We ran r2SCAN meta-GGA on Ba2MnO3 (C2/c) and found that its unit cell volume (48 atoms) is 836.6 Å³.

We ran vdW-DF-cx on TiO2(B) (C2/m) and found that its unit cell volume (Z = 8) is 285.9 Å³.